DFT results

Within r²SCAN, the Mn-Ag-Au compound Mn2AgAu [I4/mmm] is found to have a unit-cell volume (Z = 2) of 131.8 Å³.
WMo5C6 (tungsten molybdenum carbide) [P-6m2] was studied in optB88-vdW, where its unit-cell volume equals 126.0 Å³ and its number of formula units Z equals 1.
Within r²SCAN+rVV10, CClO2Pb [C2/m] is found to have a unit-cell volume of 321.2 Å³ and a number of formula units Z of 4.
As2GeMg [P3m1] was studied in PET-MAD-S 1.6 (machine-learned potential), where its unit-cell volume equals 101.2 Å³ and its number of atoms in the cell equals 4.
Within r²SCAN+rVV10, Br2Ca2O2Zn [I4/mmm] is found to have a unit-cell volume (14 atoms) of 257.3 Å³ and a volume per atom of 18.38 Å³.
Within Stillinger-Weber (force field), CdZn3SeTe3 [Cm] is found to have a unit-cell volume of 451.7 Å³, a number of formula units Z of 2 and a volume per atom of 28.23 Å³.
Within r²SCAN+U, Mn2ScOsO6 (manganese scandium osmium oxide) [R3] is found to have a unit-cell volume (hexagonal axes, Z = 3) of 340.8 Å³ and a volume per atom of 11.36 Å³.
MgPtSn [F-43m] was studied in rVV10, where its unit-cell volume (12 atoms) equals 263.4 Å³.